{"formula": "La₅ZnSi₂", "sg": "I4/mcm", "xc": "r2SCAN", "silicon electric field gradient (V_zz) [×10²¹ V/m²]": 2.36, "quadrupole asymmetry parameter for silicon": 0.26}
{"formula": "Nb₂CoPt", "sg": "P4/mmm", "xc": "r2SCAN", "niobium electric field gradient (V_zz) [×10²¹ V/m²]": 2.24, "Nb quadrupolar coupling magnitude [MHz]": 17.4, "highest zero-field quadrupole resonance frequency of the Nb nuclei [MHz]": 2.83, "quadrupole asymmetry parameter for cobalt": 0.00}
{"formula": "Y₂Ir₄InSi₃", "sg": "P-4m2", "xc": "r2SCAN", "yttrium electric field gradient (V_zz) [×10²¹ V/m²]": 5.39, "quadrupole asymmetry parameter for yttrium": 0.09, "indium electric field gradient (V_zz) [×10²¹ V/m²]": -6.76, "quadrupole asymmetry parameter for indium": 0.00, "In quadrupolar coupling magnitude [MHz]": 126, "highest zero-field quadrupole resonance frequency of the In nuclei [MHz]": 21.0}
{"formula": "Sc12Mg3Hf", "sg": "P4/mmm", "xc": "r2SCAN", "hafnium electric field gradient (V_zz) [×10²¹ V/m²]": 3.60, "quadrupole asymmetry parameter for hafnium": 0.00, "Hf quadrupolar coupling magnitude [MHz]": 294, "highest zero-field quadrupole resonance frequency of the Hf nuclei [MHz]": 62.9}